DFT results

DFT-r2SCAN run on Cm₂AuP₂O in #12 finished: formation energy with spin-orbit coupling = -1.748 eV/atom, states at Fermi level with spin-orbit coupling = 0.03 per eV per atom